According to r²SCAN, Al4BaPd [Pmma, No. 51] (remark: metallic, and in good metals electrons carry most of the heat) has a Pugh's ratio B/G of 1.50, a P-wave velocity VP of 4.88 km s⁻¹, a shear wave velocity of 2.90 km s⁻¹, a mean acoustic wave velocity of 3.21 km s⁻¹, a Debye temperature of 341 K and a theoretical minimum κL of 0.76 W/(m·K).
At the r²SCAN level, CaMg3Ni8 [R3m, No. 160] (remark: metallic, and in good metals electrons carry most of the heat) shows a Pugh's ratio B/G of 2.04, a P-wave velocity VP of 5.87 km s⁻¹, a shear wave velocity of 3.20 km s⁻¹, a mean acoustic wave velocity of 3.57 km s⁻¹, a Debye temperature of 447 K and a theoretical minimum κL of 1.2 W/(m·K).
At the r²SCAN level, AuHfNbZr [P4mm, No. 99] (remark: metallic, and in good metals electrons carry most of the heat) shows a Pugh's ratio B/G of 3.79, a P-wave velocity VP of 3.98 km s⁻¹, a shear wave velocity of 1.76 km s⁻¹, a mean acoustic wave velocity of 1.99 km s⁻¹, a Debye temperature of 219 K and a theoretical minimum κL of 0.57 W/(m·K).
According to r²SCAN, CaGa6Mg6 [Immm, No. 71] (remark: metallic, and in good metals electrons carry most of the heat) has a Pugh's ratio B/G of 2.17, a P-wave velocity VP of 4.65 km s⁻¹, a shear wave velocity of 2.49 km s⁻¹, a mean acoustic wave velocity of 2.78 km s⁻¹, a Debye temperature of 305 K and a theoretical minimum κL of 0.73 W/(m·K).